First-principles data

Crystal, Space group, Functional, Result
tetragonal In6NiY, P4/mmm, DFT-r2SCAN, Y-4d N(EF) per eV per Y atom 0.64; Ni-3d N(EF) per eV per Ni atom 0.41; In-5s N(EF) per eV per In atom 0.090; In-5p N(EF) per eV per In atom 0.18
monoclinic Bi2In8Sn3, C2/m, DFT-r2SCAN, In-5s N(EF) per eV per In atom 0.13; In-5p N(EF) per eV per In atom 0.29; Sn-5s N(EF) per eV per Sn atom 0.079; Sn-5p N(EF) per eV per Sn atom 0.46; Bi-6s N(EF) per eV per Bi atom 0.044; Bi-6p N(EF) per eV per Bi atom 0.47
BaSrMg2, Fm-3m, DFT-r2SCAN, Ba-5d N(EF) per eV per Ba atom 1.38; Sr-4d N(EF) per eV per Sr atom 0.89
tetragonal Ru5Sc2Si2Ti, P4/mbm, DFT-r2SCAN, Sc-3d N(EF) per eV per Sc atom 0.50; Ti-3d N(EF) per eV per Ti atom 0.52; Ru-4d N(EF) per eV per Ru atom 0.82; Si-3p N(EF) per eV per Si atom 0.25
monoclinic Ga2InS6Sn, C2/c, DFT-r2SCAN, S-3p N(EF) per eV per S atom 0.19
tetragonal Al2FeNb, P4/mmm, DFT-r2SCAN, Nb-4d N(EF) per eV per Nb atom 0.62; Fe-3d N(EF) per eV per Fe atom 0.98; Al-3p N(EF) per eV per Al atom 0.10
monoclinic MgPd3Pt2, P21/m, DFT-r2SCAN, Pd-4d N(EF) per eV per Pd atom 0.92; Pt-5d N(EF) per eV per Pt atom 1.01
tetragonal Ag2Au9Ge, P4/mmm, DFT-r2SCAN, Ag-4d N(EF) per eV per Ag atom 0.039; Au-5d N(EF) per eV per Au atom 0.11; Ge-4s N(EF) per eV per Ge atom 0.11; Ge-4p N(EF) per eV per Ge atom 0.73